r2SCAN+U and HSE06 predicts that B2FeInO6 (R-3) has a strongest IR peak position of 1227 cm^-1, a band strength A of the most intense IR absorption of 5933 km/mol, a sum of IR intensities of 9635 km/mol and a max. polar LO freq. of 1391 cm^-1.